Calculations on cubic MgTiCuZn (space group F-43m) with r²SCAN yield a volume of the unit cell of 241.0 Å³, a number of atoms in the cell of 16 and a volume per atom of 15.06 Å³.

Calculations on tetragonal VMo<sub>2</sub>Si<sub>2</sub> (space group P4/mbm) with r²SCAN yield a cell volume V of 139.8 Å³ and a number of formula units Z of 2.